Calculated properties

Q: What does rVV10 give for InAt<sub>3</sub> (#12)?
A: The unit cell volume is 688.4 Å³ and the number of formula units Z is 4.

Task: estimate the r2SCAN result for SrNi<sub>3</sub>O<sub>6</sub> (#12).
Answer: unit cell volume 240.6 Å³, number of formula units Z 2 and volume per atom 12.03 Å³

Task: estimate the r2SCAN result for MgMo<sub>3</sub>B<sub>8</sub> (#69).
Answer: cell volume V (48 atoms) 419.0 Å³

Q: What does PET-OMAD-S+D3(BJ) (machine-learned potential) give for Hf<sub>4</sub>TiSnS<sub>12</sub> (#2)?
A: The unit cell volume is 358.7 Å³ and the number of atoms in the cell is 18.

Task: estimate the r2SCAN result for spinel magnesium orthogermanate.
Answer: unit cell volume (Z = 8) 561.1 Å³ and volume per atom 10.02 Å³

Task: estimate the r2SCAN+rVV10 result for Rb<sub>2</sub>(NH<sub>2</sub>)Cl (#11).
Answer: cell volume V (12 atoms) 255.4 Å³

Task: estimate the r2SCAN+U result for Sm<sub>2</sub>CoAlO<sub>6</sub> (#14).
Answer: unit cell volume (Z = 2) 210.0 Å³

Q: What does r2SCAN give for La<sub>2</sub>Rh<sub>4</sub>PdSn<sub>3</sub> (#115)?
A: The volume of the conventional unit cell is 210.2 Å³ and the number of atoms in the cell is 10.

Task: estimate the r2SCAN+rVV10 result for Cs<sub>3</sub>InSb<sub>2</sub> (#72).
Answer: volume of the unit cell (24 atoms) 1108 Å³

Task: estimate the PBEsol result for CsSrAuHg<sub>3</sub> (#156).
Answer: unit cell volume 191.4 Å³ and number of formula units Z 1

Task: estimate the PET-OMat-S (machine-learned potential) result for CaEuPdPtGe<sub>6</sub> (#38).
Answer: conventional cell volume (20 atoms) 410.1 Å³

Task: estimate the r2SCAN+rVV10 result for silicon-I.
Answer: volume of the unit cell 160.6 Å³, number of atoms in the cell 8 and volume per atom 20.08 Å³

Q: What does r2SCAN+rVV10 give for MgHgS<sub>2</sub> (#122)?
A: The unit cell volume is 383.0 Å³ and the number of formula units Z is 4.

Q: What does PBEsol give for Hg2H (P-3m1)?
A: The unit-cell volume (Z = 1) is 51.81 Å³.

Q: What does rev-vdW-DF2 give for VW<sub>2</sub> (#139)?
A: The unit cell volume (6 atoms) is 89.63 Å³.

Q: What does PBEsol give for ordered Mg<sub>0.5</sub>Zn<sub>0.5</sub>O (#59)?
A: The conventional cell volume (8 atoms) is 76.37 Å³.